Within DFT (PBEsol), ordered Ga$_{0.75}$Al$_{0.25}$P (P$\bar{4}$3m, cubic) is found to have a calculated smallest valence-to-conduction band gap at the same k-point of 1.517 eV.